Simulation summary

[PET-OMat-S (machine-learned potential)] molybdomenite (PbSeO3): unit cell volume (Z = 2) = 168.3 Å³
[PET-MAD-S 1.6 (machine-learned potential)] In2GaAl2As5 (R3m): unit cell volume (hexagonal axes) = 751.7 Å³, number of formula units Z = 3, volume per atom = 25.06 Å³
[optB86b-vdW] NbRu2 (Fd-3m, No. 227): unit cell volume (Z = 8) = 369.3 Å³
[PBEsol] Cd5S3Se2 (R3m): unit cell volume (hexagonal axes) = 784.0 Å³, number of formula units Z = 3
[optB86b-vdW] Bi3InS6 (P21/m): unit cell volume = 509.8 Å³, number of atoms in the cell = 20
[r2SCAN+U] NaNiInF6 (P312, No. 149): unit cell volume (9 atoms) = 120.9 Å³, volume per atom = 13.43 Å³
[PBEsol] MgCd6Se5Te2 (R3m): unit cell volume (hexagonal axes) = 1242 Å³, number of atoms in the cell = 42
[PET-MAD-S 1.6 (machine-learned potential)] Cd2Pb2Sb3P (C2, No. 5): unit cell volume = 540.6 Å³, number of formula units Z = 2
[r²SCAN] CuZnSn2O6 (R3, No. 146): unit cell volume (hexagonal axes, Z = 3) = 340.0 Å³
[r²SCAN] FeVN2 (P63/mmc, No. 194): unit cell volume = 71.04 Å³, number of formula units Z = 2
[r²SCAN] BaSrAl4Se4Te4 (C222, No. 21): unit cell volume = 894.7 Å³, number of formula units Z = 2, volume per atom = 31.95 Å³
[r²SCAN] LaAsP2 (C2/m, No. 12): unit cell volume (16 atoms) = 344.1 Å³
[r²SCAN] CsPd4P3 (P4/mmm, No. 123): unit cell volume (8 atoms) = 163.8 Å³
[MACE-MPA-0 (machine-learned potential)] In3Al2PSb4 (Cm): unit cell volume (20 atoms) = 618.3 Å³
[PBEsol] Mg3SbAs (C2/m): unit cell volume (Z = 4) = 470.3 Å³
[PET-OMAD-S (machine-learned potential)] TaNbPt3 (Cmcm, No. 63): unit cell volume (Z = 4) = 314.7 Å³